Calculated properties

| compound | symmetry | case | functional | remark | result |
|---|---|---|---|---|---|
| Sr2LaTaO6 | #14 | hole transport | HSE06 with spin–orbit coupling | The holes are so heavy that they may hop rather than move in bands, which the calculation assumes | Seebeck coefficient at 600 K and a carrier concentration of 1e+18 cm⁻³ 823 μV/K; Seebeck coefficient at 600 K and a carrier concentration of 1e+19 cm⁻³ 624 μV/K; Seebeck coefficient at 600 K and a carrier concentration of 1e+20 cm⁻³ 426 μV/K; Seebeck coefficient at 600 K and a carrier concentration of 1e+21 cm⁻³ 226 μV/K |
| Ca2Al2O5 | Fmmm | electrons | HSE06 with spin–orbit coupling | - | Seebeck coefficient at 600 K and a carrier concentration of 1e+18 cm⁻³ -486 μV/K; Seebeck coefficient at 600 K and a carrier concentration of 1e+19 cm⁻³ -290 μV/K; Seebeck coefficient at 600 K and a carrier concentration of 1e+20 cm⁻³ -119 μV/K |
| C12H14O16Zn3 | #2 | hole transport | HSE06 with spin–orbit coupling | The holes are so heavy that they may hop rather than move in bands, which the calculation assumes | Seebeck coefficient at 600 K and a carrier concentration of 1e+18 cm⁻³ 735 μV/K; Seebeck coefficient at 600 K and a carrier concentration of 1e+19 cm⁻³ 537 μV/K; Seebeck coefficient at 600 K and a carrier concentration of 1e+20 cm⁻³ 337 μV/K; Seebeck coefficient at 600 K and a carrier concentration of 1e+21 cm⁻³ 122 μV/K |
| Cs2PSe5 | #2 | hole transport | r2SCAN with spin–orbit coupling | - | Seebeck coefficient at 600 K and a carrier concentration of 1e+18 cm⁻³ 693 μV/K; Seebeck coefficient at 600 K and a carrier concentration of 1e+19 cm⁻³ 495 μV/K; Seebeck coefficient at 600 K and a carrier concentration of 1e+20 cm⁻³ 297 μV/K; Seebeck coefficient at 600 K and a carrier concentration of 1e+21 cm⁻³ 107 μV/K |
| Cs3ZnH5 | #140 | free carriers (electrons) | r2SCAN with spin–orbit coupling | - | Seebeck coefficient at 600 K and a carrier concentration of 1e+18 cm⁻³ -659 μV/K; Seebeck coefficient at 600 K and a carrier concentration of 1e+19 cm⁻³ -461 μV/K; Seebeck coefficient at 600 K and a carrier concentration of 1e+20 cm⁻³ -266 μV/K; Seebeck coefficient at 600 K and a carrier concentration of 1e+21 cm⁻³ -99 μV/K |
| BaAuTeF | P4/nmm | holes | r2SCAN with spin–orbit coupling | The undoped crystal's own electrons and holes change the coefficient by 10 μV/K or more up to 10¹⁸ per cm³ at 900 K, and the second set's often at heavier doping and lower temperature too. Those values hang on the gap, and on giving electrons and holes the same relaxation time. r2SCAN usually makes a gap too narrow. HSE06 gives these bands a gap of 1.33 eV | Seebeck coefficient at 600 K and a carrier concentration of 1e+18 cm⁻³ 596 μV/K; Seebeck coefficient at 600 K and a carrier concentration of 1e+19 cm⁻³ 399 μV/K; Seebeck coefficient at 600 K and a carrier concentration of 1e+20 cm⁻³ 210 μV/K; Seebeck coefficient at 600 K and a carrier concentration of 1e+21 cm⁻³ 72 μV/K |
| Tl3BiCl6 | #84 | hole transport | HSE06 with spin–orbit coupling | - | Seebeck coefficient at 600 K and a carrier concentration of 1e+18 cm⁻³ 637 μV/K; Seebeck coefficient at 600 K and a carrier concentration of 1e+19 cm⁻³ 439 μV/K; Seebeck coefficient at 600 K and a carrier concentration of 1e+20 cm⁻³ 248 μV/K; Seebeck coefficient at 600 K and a carrier concentration of 1e+21 cm⁻³ 89 μV/K |
| Zn2TeSe | #8 | free carriers (electrons) | r2SCAN with spin–orbit coupling | - | Seebeck coefficient at 600 K and a carrier concentration of 1e+18 cm⁻³ -319 μV/K; Seebeck coefficient at 600 K and a carrier concentration of 1e+19 cm⁻³ -143 μV/K; Seebeck coefficient at 600 K and a carrier concentration of 1e+20 cm⁻³ -55 μV/K |